DFT results

## NbCuNi6 (Cmmm), at 8 GPa
HSE06 results
lowest zone-centre optic mode frequency (negative when imaginary): 66.51 cm-1

## Pb3Sn3S4Se2 (P3m1, No. 156), ε_[0001] = -1%, uniaxial
PBEsol results
lowest zone-centre optic mode frequency (negative when imaginary): 30.40 cm-1

## CaIn2O4 (calcium indate) (P2_1/m, No. 11)
r2SCAN+D3(BJ) results
lowest zone-centre optic mode frequency (negative when imaginary): 90.99 cm-1
mean high-frequency relative permittivity: 3.794
orientationally averaged refractive index in the long-wavelength limit: 1.948

## Bi2STeF2 (P3m1, No. 156)
optPBE-vdW results
lowest zone-centre optic mode frequency (negative when imaginary): 19.41 cm-1

## VPtTe4 (P-3m1)
BEEF-vdW results
lowest zone-centre optic mode frequency (negative when imaginary): 24.32 cm-1

## Ag2CdI4 (silver cadmium iodide) (I-42m, No. 121), ε_biax = -2.4% in the (100) plane
vdW-DF-cx results
lowest zone-centre optic mode frequency (negative when imaginary): 27.95 cm-1

## AuSi (Immm, No. 71), with the lattice vectors of CuSi
HSEsol results
lowest zone-centre optic mode frequency (negative when imaginary): 34.77 cm-1

## Al5PAs2Sb2 (Imm2, No. 44)
r2SCAN results
lowest zone-centre optic mode frequency (negative when imaginary): 63.64 cm-1
directionally averaged lattice thermal conductivity κ_L at 300 K: 36.60 W m⁻¹ K⁻¹
isotopically pure lattice thermal conductivity κ_pure at 300 K, averaged over x, y and z: 37.33 W m⁻¹ K⁻¹